Computed values

[r2SCAN] ScMg₂Pd₂Zn₂ (space group C2/m): plasma frequency = 6.05 eV, rms Fermi velocity = 7.76 ×10⁵ m/s, resistivity times mean free path = 11.0 ×10⁻¹⁶ Ω m², lowest plasma frequency = 5.74 eV, highest plasma frequency = 6.20 eV, resistivity times mean free path along best axis = 10.5 ×10⁻¹⁶ Ω m²
[r2SCAN] Tl₂Al₂Sb₂O₇ (space group P3̄m1): electrons per atom (filled shells, Sb 5s) = 1.4, band centre from the valence band top (filled shells, Sb 5s) = -5.84 eV, electrons per atom (filled shells, Sb 5p) = 1.6, band centre from the valence band top (filled shells, Sb 5p) = -2.95 eV, electrons per atom (filled shells, O 2p) = 5.1, band centre from the valence band top (filled shells, O 2p) = -2.32 eV
[r2SCAN] LaRh₄As₃ (space group P4/mmm): elastic constant (C11) = 232 GPa, elastic constant (C12) = 117 GPa, elastic constant (C13) = 93.7 GPa, elastic constant (C33) = 138 GPa, elastic constant (C44) = 12.6 GPa, elastic constant (C66) = 93.8 GPa
[r2SCAN] Ca₂Pt₃CuGa₄ (space group P4̄m2): interband ε2 (3 eV) = 5.9, interband ε2 (5 eV) = 6.3
[r2SCAN+U shifted to the HSE06 gap] Ni₂PdO₄ (space group Cmmm): onset of direct absorption at 1 per μm = 3.59 eV, calculated onset above band gap = 0.59 eV, onset of direct absorption at 10 per μm = 3.73 eV, direct absorption at 589 nm = 0.00 per μm, efficiency of an ideal solar cell 0.5 μm thick by direct absorption = 0.8 %
[r2SCAN+rVV10] C₁₀H₂₂N₂O₄Zn (space group C2/c): electron mass (along b) = 14 m_e, electron mass (at 4° from the normal to the ab plane) = 20 m_e
[r2SCAN] VSi₂O₆ (space group P1̄): formation energy = -2.83 eV per atom
[r2SCAN+D4] Li₅NBr₂ (space group Immm): lowest optical phonon at the zone centre (negative if imaginary) = 83.54 cm⁻¹, mean electronic relative permittivity = 3.466, long-wavelength refractive index (mean over directions) = 1.862
[r2SCAN+rVV10] C₄H₁₀I₃NOPb (space group P2₁2₁2₁): electron mass (along b) = 0.41 m_e, electron mass (along a) = 2.9 m_e, electron mass (along c) = 21 m_e
[BEEF-vdW] MnRhAsO (space group P4/nmm), neutral rhodium-site vacancy (V_{Rh}), 32-atom supercell, elemental reference states (remark: doubtful: it includes the strain energy of another functional's geometry): formation energy = 1.95 eV
[HSE06] AgCu₃Al₃ (space group R3m): calculated band gap = 0.00 eV
[r2SCAN] NbNi5Ga4 (space group P4/mmm): interband ε2 (3 eV) = 12, interband ε2 (5 eV) = 11